Simulation summary

Ir5Zn6 (R-3m) by r2SCAN meta-GGA → cell volume (hexagonal axes, 33 atoms) 458.4 Å³, volume per atom 13.89 Å³
ZrUC2 (R-3m) by r2SCAN meta-GGA → cell volume (hexagonal axes, 12 atoms) 171.7 Å³
Ag2PtRhBa6 (P21/c) by r2SCAN meta-GGA → cell volume (20 atoms) 795.2 Å³, volume per atom 39.76 Å³
Fe2LaBa3O9 (P-3m1) by r2SCAN+U → cell volume 212.6 Å³, number of formula units Z 1, volume per atom 14.17 Å³